Compound & Symmetry & Functional & Unit cell volume [Å³] & Number of formula units Z \\
\hline
Sr3InO & Pm-3m & SevenNet-0 (machine-learned potential) & 141.7 & 1 \\